When PbHgTc₂O₈ in R-3m is calculated with r2SCAN shifted to the HSE06 gap, the ordinary refractive index at 589 nm is 2.23 and the RI at 589 nm (along c) is 2.82.
When NaCa₂AsO in P4/mmm is calculated with r2SCAN shifted to the HSE06 gap, the ordinary refractive index at 589 nm is 2.71 and the RI at 589 nm (along c) is 2.98.